{"formula": "In3Pt2IrY3", "sg": "#189", "xc": "r²SCAN", "absorption of a small sphere in water (400 to 700 nm) [μm²/μm³]": 16, "absorption of a small sphere in water (700 to 1350 nm) [μm²/μm³]": 7.9}
{"formula": "ScOF", "sg": "#70", "xc": "r²SCAN", "calculated least direct gap [eV]": 5.32}
{"formula": "PuAcTl2S4", "sg": "#10", "xc": "HSE", "calculated least direct gap [eV]": 2.51}
{"formula": "Bi2Mg5EuSb2", "sg": "#164", "xc": "r²SCAN+rVV10", "nearest neighbours (Mg–Sb) [Å]": 2.85, "nearest neighbours (Mg–Bi) [Å]": 2.89, "nearest neighbours (Eu–Sb) [Å]": 3.31}
{"formula": "SnO (001)/CuGaSe2 (110) interface", "xc": "r²SCAN+rVV10", "work of separation [J/m²]": 0.434, "shortest distance across [Å]": 2.57, "interface dipole [eV]": -0.939}
{"formula": "Y8Te", "sg": "#189", "xc": "r²SCAN", "log moment slope with log volume": 1.44, "hydrostatic bulk modulus [GPa]": 44.6}
{"formula": "RuYP", "sg": "#62", "xc": "r²SCAN", "wavelength (dip in reflectance) [nm]": 600, "reflectance (dip in reflectance) [%]": 41}
{"formula": "Li5MgSbTe2", "sg": "P3m1", "xc": "r²SCAN+rVV10", "bulk modulus [GPa]": 31}
{"formula": "ordered Y2CTe0.5S0.5", "sg": "#187", "xc": "r²SCAN", "interband ε2 (3 eV)": 4.4, "interband ε2 (5 eV)": 8.2}
{"formula": "ordered Zr0.5Ti0.5FeIrAl", "sg": "#115", "xc": "r²SCAN", "volume [Å³/atom]": 14.0}
{"formula": "B2 IrTi", "case": "(111) face, terminated by half a plane of Ir over Ti", "xc": "r²SCAN", "outer atoms move out from slab middle (Ir) [Å]": -0.34}
{"formula": "Mn3(P2O7)2", "sg": "P21/c", "xc": "r²SCAN+U", "magnetic moment [μB/atom]": 0.62}
{"formula": "NiF2 (110)/Ca4P2O (001) junction", "xc": "r²SCAN+rVV10 with HSE06 band edges", "valence offset (film less substrate) [eV]": -3.39, "conduction offset (film less substrate) [eV]": 0.559}
{"formula": "amorphous Si62Zr23B15 oxide", "xc": "r²SCAN+rVV10", "remark": "a learned potential made the glass; the cells have voids", "longitudinal speed of sound [km/s]": 5.17, "transverse speed of sound [km/s]": 3.05}
{"formula": "Ba4CoNi3Ga8", "sg": "Cm", "xc": "HSE", "calculated band gap [eV]": 0.00}
{"formula": "Sc4YO", "sg": "#63", "xc": "r²SCAN", "permittivity at 633 nm (ε1)": -2.0, "permittivity at 633 nm (ε2)": 16}
{"formula": "Sn2AlTlF8", "sg": "#2", "xc": "r²SCAN", "calculated least direct gap [eV]": 3.77, "calculated band gap with spin-orbit coupling [eV]": 3.38}
{"formula": "orthorhombic SnMgN2", "case": "(010) face, terminated by SnMgN2 over SnMgN2, pattern: 1 of 2 that end so", "xc": "r²SCAN", "surface energy [J/m2]": 1.77}
{"formula": "VSb2", "sg": "#140", "case": "biaxial ε_∥ = -3%, (110) plane", "xc": "PET-OMat-S (machine-learned potential)", "lowest optical phonon at the zone centre (negative if imaginary) [cm⁻¹]": 92.07}
{"formula": "CrCdRbBr6", "sg": "#149", "xc": "HSE", "sizes of the largest moments within atomic spheres (Cr) [μB]": 2.93}
{"formula": "In4P3Bi", "sg": "I-42m", "xc": "GGA-PBEsol", "shear modulus (Hill average) [GPa]": 25.98, "Young's modulus (Hill average) [GPa]": 67.54, "elastic constant C11 [GPa]": 79.56, "elastic constant C12 [GPa]": 44.51, "elastic constant C13 [GPa]": 44.94, "elastic constant C33 [GPa]": 78.54}
{"formula": "Al5MnSc", "sg": "#123", "xc": "r²SCAN", "remark": "With all its spins parallel, the crystal lies 12 meV per spin above this order in r2SCAN, which is far less than in the model. So its spins don't follow the model, and none of these values can be relied on", "mean field temperature [K]": 470}
{"formula": "LiBC2O4F2·2H2O", "sg": "P21/c", "xc": "r²SCAN+rVV10", "bulk over shear modulus": 2.31, "longitudinal sound speed [km/s]": 4.07, "transverse sound speed [km/s]": 2.13, "mean sound speed [km/s]": 2.38, "Debye temperature [K]": 336, "minimum lattice thermal conductivity [W/(m K)]": 1.0}
{"formula": "ReTi4Se8", "sg": "#12", "xc": "PBEsol+DMFT", "largest lasting moment of a d shell in the paramagnet [μB]": 0.147, "largest instantaneous moment of a d shell [μB]": 1.551, "mass enhancement of the quasiparticles": 1.118}